Calculated properties

* cubic LaRu2 (100)/tetragonal Ba2HfS4 (001) interface: r²SCAN+rVV10 (remark: this method failed a lab check: work of separation) W_sep 1.31 J m⁻²
* LiC2S2 (space group C2/m, monoclinic): vdW-DF3-opt1 frequency of the lowest Γ-point optical mode (negative values denote imaginary frequencies) 52.73 1/cm